Computed values

Calculations on Fm-3m Rh(110) on R-3m NaInS2(10-14) with r2SCAN+rVV10 with HSE06 band edges (remark: this method failed a lab check: a barrier's change between two metals on one substrate) yield an electron Schottky barrier of 0.58 eV and a hole Schottky barrier of 2.23 eV. With r2SCAN+rVV10 with HSE06 band edges, we obtain for the Fm-3m Ag (111)/R-3m Th3N4 (0001) interface (remark: this method failed a lab check: a barrier's change between two metals on one substrate) an electron Schottky barrier of 0.742 eV and a hole Schottky barrier of 1.49 eV. With r2SCAN with HSE06 band edges, we obtain for TiPt8 on Ga2AsP(110) (remark: this method failed its lab check) an electron Schottky barrier of 0.95 eV and a hole Schottky barrier of 0.86 eV. Calculations on As (0001)/ML MoS2 with r2SCAN+rVV10 with HSE06 band edges (remark: this method failed a lab check: a barrier's change between two contacts, against spectra) yield an electron Schottky barrier of 0.245 eV and a hole Schottky barrier of 1.833 eV. Calculations on Pd (111)/ML InSe with r2SCAN+rVV10 with HSE06 band edges (remark: this method failed a lab check: a barrier's change between two contacts, against spectra) yield an electron Schottky barrier of 0.66 eV and a hole Schottky barrier of 1.752 eV. Calculations on the Cmcm ZrGe2 (010)/P21/m HfS3 (001) interface with r2SCAN+rVV10 with HSE06 band edges (remark: this method failed a lab check: a barrier's change between two metals on one substrate) yield an electron Schottky barrier of 0.115 eV and a hole Schottky barrier of 1.82 eV. Calculations on Al2O3 (11−20) (corundum structure) with a Ni (111) overlayer with r2SCAN+rVV10 with HSE06 band edges yield an electron Schottky barrier of 3.41 eV. Experiment gives Ni on Al2O3 (amorphous) a Schottky barrier for electrons of 3.5 eV (ALD film on (100) Si, not crystallized, internal photoemission). With r2SCAN+rVV10 with HSE06 band edges, we obtain for the Pnnm NiSb2 (010)/I4/mmm Rb2HgO2 (110) interface, lattice match 2 (remark: this method failed a lab check: a barrier's change between two metals on one substrate) an electron Schottky barrier of 0.579 eV and a hole Schottky barrier of 2.81 eV.